* P63mc GaN(10-10) covered by Fm-3m SrTe(100): r²SCAN+rVV10 with HSE06 band edges band offset VBM(SrTe) − VBM(GaN) 1.01 eV, band offset CBM(SrTe) − CBM(GaN) 0.0103 eV
* Ag3 Ca1 La2 (space group P4/mmm, #123), (001)-oriented surface, half a plane of Ca termination above Ag: r²SCAN surface energy σ 0.92 J/m²
* C2 N4 O4 Te3 (space group C2/c, #15): HSE06+D3(BJ) calculated smallest direct gap 1.171 eV
* Cl2 Nd2 O7 Ta2 (space group C2/m, #12): r²SCAN (remark: 4f levels left out) calculated volume deformation potential of the minimum direct band gap -2.64 eV, hydrostatic bulk modulus 135 GPa
* Ta2CoNi6 (space group C2/m): r²SCAN Ta 5d orbital occupancy per atom 4.1, barycentre of the filled part of the Ta 5d band referenced to the Fermi energy -3.38 eV, Co 3d orbital occupancy per atom 7.9, barycentre of the filled part of the Co 3d band referenced to the Fermi energy -2.21 eV, Ni 3d orbital occupancy per atom 8.8, barycentre of the filled part of the Ni 3d band referenced to the Fermi energy -2.12 eV
* Ba1 S2 (space group C2/c, #15), substitutional P on the S site: DD-RSH-CAM ε(+1/0) − E_v 0.96 eV, E_c − ε(+1/0) 2.50 eV, ε(0/-1) − E_v 2.05 eV, E_c − ε(0/-1) 1.42 eV
* Ag3 In1 Zn1 (space group P-1, #2): r²SCAN E_form -0.01 eV atom⁻¹
* Cu2 In2 Sr1 (space group C2/m, #12): r²SCAN Im ε_inter at ħω = 3 eV 11, Im ε_inter at ħω = 5 eV 4.9
* Al1 Y2 Zr1 (space group Imm2, #44): r²SCAN Im ε_inter at ħω = 0.5 eV 49, Im ε_inter at ħω = 0.75 eV 45, Im ε_inter at ħω = 1 eV 31, Im ε_inter at ħω = 1.25 eV 27, Im ε_inter at ħω = 1.5 eV 23, Im ε_inter at ħω = 2 eV 21
* ErPt3/4H-SiC(0001) Schottky junction: r²SCAN interface energy per unit area 1.32 J/m²
* Hf3 Si2 (space group P4/mbm, #127), T = 300 K: r²SCAN 50% thermal conductivity accumulation frequency 83 cm-1, 90% thermal conductivity accumulation frequency 121 cm-1
* orthorhombic LiGaSe2, with r2SCAN cell and atomic positions: QSGW calculated min. direct gap 4.33 eV; vs experiment: band gap = 3.57 eV